DFT results

Calculations on ZnBeSe2 (I-42d) with B3LYP yield a theoretical min. direct gap of 3.72 eV, a theoretical energy gap including spin-orbit interaction of 3.57 eV, a mass per unit volume of 4.68 g/cm³ and a signed distance to the hull of all other phases (positive above) of 16 meV atom⁻¹.

Calculations on EuYF5 (C2/c) with r2SCAN meta-GGA yield a me* of 0.96 m0.